formula & space group & case & theory & remark & hole effective mass mh* harmonically averaged over directions [mₑ] \\
\hline
Li1 Na1 Se1 & P42/mmc & - & DFT (LDA) & - & 0.661 \\
Ba1 Hf1 O6 Pb1 Zr1 & Cm & - & MS-B86bl & doubtful & 1.584 \\
NaBaP & F-43m & - & WC & doubtful & 1.385 \\
Cd1 P4 Si2 Zn1 & I-4 & - & HLE16 & - & 0.437 \\
BaSrCl4 & P4/mmm & 1 + 1 superlattice & DFT-PBEsol & doubtful: two programs disagree under PBEsol & 1.074 \\
Cl3 Cu1 Na2 & I4/mmm & - & DFT-PBEsol & doubtful & 1.307 \\
Al2 Ca3 O6 & I4/mmm & - & r2SCAN+D3(BJ) & - & 1.031 \\
Li6Br2ICl3 & P1 & - & DFT-PBEsol & doubtful & 1.891 \\